tetragonal VO (space group P4/nmm, No. 129), +0.75% shear, axes [100] and [001] by MACE-MPA-0 (machine-learned potential) (remark: doubtful: it relaxed to a cell whose proportions differ from the given one's by over 8%) → E_strain 0.109 meV/atom, stress in shear 0.389 GPa
rhombohedral In5GaAlN7 (space group R3m, No. 160), uniaxial [0001] strain of -0.5% by GFN1-xTB (tight binding) → E_strain 0.125 meV/atom, σ (uniaxial, tension positive) -0.622 GPa
cubic W3Au (space group Pm-3n, No. 223), uniaxial [111] strain of +0.8% by HISS → E_strain -0.015 meV/atom, σ (uniaxial, tension positive) -0.116 GPa
hexagonal SnTe2 (space group P6_3mc, No. 186), (0001)-plane biaxial strain: -3% by r2SCAN+rVV10 (remark: doubtful) → E_strain 11.55 meV/atom